HgBeSe2 (I-42d) was studied in r2SCAN, where its electronic contribution to the dielectric constant from r2SCAN equals 7.88.

Tl(H2)(SH) (Pmc21) was studied in r2SCAN+rVV10, where its E_above_hull equals 39 meV per atom, its atomization energy per atom equals 2.63 eV per atom, its volumetric mass density equals 4.15 g/cm³ and its spin-orbit-corrected formation energy per atom equals -0.117 eV per atom.

Ra₂ScPuO₆ (Fm3̄m) was studied in r2SCAN+U, where its highest ν_NQR(O) equals 0.436 MHz.

Within r2SCAN+rVV10, EuCd₂As₂ (P3̄m1) is found to have a volume-normalised absorption cross-section of a small spherical particle in water over 400–700 nm of 6.0 μm²/μm³ and a volume-normalised absorption cross-section of a small spherical particle in water over 700–1350 nm of 2.9 μm²/μm³.

Ti3TaCd2C2 (P3m1) was studied in PBEsol, where its single-crystal elastic constant C33 equals 227.1 GPa, its single-crystal elastic constant C44 equals 54.31 GPa, its ν_H equals 0.269, its longitudinal sound speed in the polycrystalline material equals 5.410 km s⁻¹, its aggregate shear-wave velocity V_S equals 3.041 km s⁻¹ and its elastic Debye temperature θ_D equals 411.3 K.

Valence-band holes in In₂BP₃O₁₂ (P6₃/m) was studied in r2SCAN+SOC (remark: The holes are so heavy that they may hop rather than move in bands, which the calculation assumes), where its S (900 K, doping 1e+18 cm⁻³) equals 878 μV/K, its S (900 K, doping 1e+19 cm⁻³) equals 680 μV/K, its S (900 K, doping 1e+20 cm⁻³) equals 482 μV/K and its S (900 K, doping 1e+21 cm⁻³) equals 284 μV/K.

Within r2SCAN+U, SrNi(SeO₄)₂ (R3̄) is found to have a μ_0M of 0.15 T.

Within r2SCAN, Ba₂Au₃SnGe₄ (P4̄m2) is found to have a dip position in the reflection spectrum of 740 nm and a reflectance at the dip minimum of 52 %.